First-principles data

According to r²SCAN, trigonal Ti3MoGa2 (P-3m1) (temperature: 1700, phases: both) has a H_liquid − H_crystal at T = 1700 K (AIMD) of 205.8 kJ/mol, a first-principles MD volume change ΔV/V_cryst on going from the crystalline to the molten state at 1700 K of 6.8 %, a liquid density at 1700 K from ab initio molecular dynamics of 5.97 g/cm^3, a N(EF) (liquid, 1700 K, AIMD) of 0.99 per eV and atom and a DFT-MD volume of the crystalline solid at 1700 K of 16.44 A^3/atom.